Task: estimate the r2SCAN result for P2Ir2O7 in Fd-3m.
Answer: density of electronic states g(E) within roughly 0.4 eV on either side of the Fermi level 0.327 states/eV per atom

Q: What does r2SCAN give for V$_\text{Ag}^{0}$ in Pd$_{6}$Au$_{2}$Ag in #12 (36-atom cell)?
A: The density of electronic states g(E) within roughly 0.4 eV on either side of the Fermi level is 1.226 states/eV per atom.

Q: What does OFR2 give for Ta in P63/mmc?
A: The density of electronic states g(E) within roughly 0.4 eV on either side of the Fermi level is 0.752 states/eV per atom.

Q: What does LDA give for HfPdNiAl in #216?
A: The density of electronic states g(E) within roughly 0.4 eV on either side of the Fermi level is 0.602 states/eV per atom.

Q: What does AM05 give for In$_\text{Ga}$ (8-fold site) in Y$_{2}$Pt$_{4}$ZnGa$_{3}$ in #21 (1 in 9)?
A: The density of electronic states g(E) within roughly 0.4 eV on either side of the Fermi level is 0.462 states/eV per atom.

Q: What does HSE06 give for Ti3VC2P2 in P3m1?
A: The density of electronic states g(E) within roughly 0.4 eV on either side of the Fermi level is 0.333 states/eV per atom.

Q: What does AM05 give for B$_{7}$N$_{6}$As in #160?
A: The density of electronic states g(E) within roughly 0.4 eV on either side of the Fermi level is 0.061 states/eV per atom.

Q: What does BEEF-vdW give for Ta$_\text{Nb}^{0}$ (site 2 of 2) in VTaNbC$_{3}$ in #156 (48-atom cell) (remark: doubtful: the cell may not be fully relaxed)?
A: The density of electronic states g(E) within roughly 0.4 eV on either side of the Fermi level is 0.433 states/eV per atom.

Task: estimate the LDA result for Ag substituting for Mg in Mg2Al3B10 in P6/mmm (25% Ag).
Answer: density of electronic states g(E) within roughly 0.4 eV on either side of the Fermi level 0.118 states/eV per atom

Q: What does r2SCAN give for Sc$_{5}$Sb$_{4}$Te in #139?
A: The density of electronic states g(E) within roughly 0.4 eV on either side of the Fermi level is 0.301 states/eV per atom.

Q: What does PBEsol give for Ge$_{3}$Si$_{2}$C in #156 (at 4 GPa)?
A: The density of electronic states g(E) within roughly 0.4 eV on either side of the Fermi level is 0.160 states/eV per atom.

Q: What does N12 give for Zn$_\text{Co}$ in CoCu$_{7}$ in #123 (1 in 4)?
A: The density of electronic states g(E) within roughly 0.4 eV on either side of the Fermi level is 0.509 states/eV per atom, the spin polarization near E$_{F}$ is -37.11 %, the net spin magnetization integrated over the cell is 2.243 μ_B and the highest spin magnetic moment among all atomic sites is 0.904 μ_B.